Computed values

DFT-r2SCAN predicts that In4AlGa5As8Bi2 (space group #5) has a mixing energy relative to In2Al3As4Bi and In2Ga3As4Bi in the I-4m2 structure of 4.633 meV/atom.